DFT results

| Crystal | Space group | Method | Result |
|---|---|---|---|
| rhombohedral GeSb₂Te₄ | - | LDA | cell volume V (hexagonal axes, 21 atoms) 625.2 Å³; volume per atom 29.77 Å³ |
| TiMnO₃-I | - | r2SCAN | cell volume (hexagonal axes, Z = 6) 323.4 Å³; volume per atom 10.78 Å³ |
| Al₃CuHf₂ | #166 | vdW-DF-cx | cell volume V (hexagonal axes) 293.8 Å³; number of atoms in the cell 18; volume per atom 16.32 Å³ |
| rocksalt ZnO | #225 | PBE | volume of the unit cell (Z = 4) 81.18 Å³ |
| Co₄Nb₉Ge | #140 | r2SCAN | unit cell volume (Z = 4) 872.5 Å³ |
| Al₂B₆P₂Sb₅As | #8 | PET-MAD-S 1.6 (machine-learned potential) | unit cell volume 581.1 Å³; number of formula units Z 2; volume per atom 18.16 Å³ |
| ReBr₄ | #12 | r²SCAN+rVV10 | unit-cell volume 534.6 Å³; number of formula units Z 4; volume per atom 26.73 Å³ |
| Sn₂Tl₂Te₃ | #166 | r²SCAN+rVV10 | volume of the conventional unit cell (hexagonal axes, 21 atoms) 692.2 Å³ |
| Pd₇V₅ | #12 | PBEsol | unit cell volume 330.6 Å³; number of atoms in the cell 24 |
| θ-TaN | - | CHGNet 0.3.0 (machine-learned potential) | unit cell volume (2 atoms) 21.83 Å³ |
| Ga₂Ni₃MnV₂ | #224 | PBE | unit cell volume 193.8 Å³; number of formula units Z 2 |
| SnInAg₂Sb₂ | #8 | PET-OMAD-S (machine-learned potential) | unit cell volume (Z = 2) 274.6 Å³ |